DFT results

## cubic LaMgAuGa in F4̄3m
r2SCAN results
nearest neighbours (La–Au): 3.09 Å
nearest neighbours (La–Ga): 3.09 Å
nearest neighbours (Mg–Au): 3.09 Å

## tetragonal MoSi₂ (101) on a cubic Y₂O₃ (110) substrate
r2SCAN+rVV10 results
shortest distance across: 1.72 Å
interface dipole: 3.05 eV